Computed values

When electrons in the conduction band of ordered In0.875Al0.125As in F-43m, cubic is calculated with r2SCAN+SOC (remark: The undoped crystal's own electrons and holes change the coefficient by 10 μV/K or more up to 10¹⁸ per cm³ at 900 K, and the second set's often at heavier doping and lower temperature too. Those values hang on the gap, and on giving electrons and holes the same relaxation time. r2SCAN usually makes a gap too narrow. HSE06 gives these bands a gap of 0.63 eV), the highest power factor over relaxation time (with a coefficient of at least 100 microvolt per K, 900 K) is 3.5 ×10¹⁰ W/(m K² s).
We ran r2SCAN+SOC on the (010) surface of BaCa2Au2 in Cmc21 (14.6 Å film) (remark: doubtful: it includes the strain energy of another functional's geometry) and found that its surface energy is 0.6 J/m2.
We ran r2SCAN+rVV10 on amorphous 62TiO2·38MgO (remark: a learned potential made the glass) and found that its mean Born charge (Mg) is 2.28 e, its mean Born charge (O) is -2.36 e and its mean Born charge (Ti) is 4.76 e.
We ran r2SCAN meta-GGA on Rb3(O2)F2 in Immm, orthorhombic and found that its nearest neighbours (O–O) is 1.33 Å, its nearest neighbours (Rb–F) is 2.78 Å and its nearest neighbours (Rb–O) is 2.81 Å.
We ran r2SCAN meta-GGA on Cs2SnHgBr6 in R-3 and found that its energy of formation is -1.4 eV/atom.
We ran r2SCAN+rVV10 on BaZnGeSe4 in Ama2 and found that its electron density of states mass is 0.42 m_e, its effective density of conduction states at 300 K is 6.8e+18 per cm³, its distance to the next conduction band is 0.86 eV, its hole mass is 1.1 m_e, its hole density of states mass is 2.4 m_e and its effective density of valence states at 300 K is 9.6e+19 per cm³.
We ran r2SCAN+rVV10 on In2S3 (indium(III) sulfide) in Cmc21, orthorhombic and found that its mean electron mass is 0.19 m_e.
When AgCu2PS4 in I-42m, tetragonal is calculated with r2SCAN meta-GGA (remark: signs depend on the cell's orientation), the Pockels coefficient (r41) is 2.24 pm/V and the Pockels coefficient (r63) is 2.09 pm/V.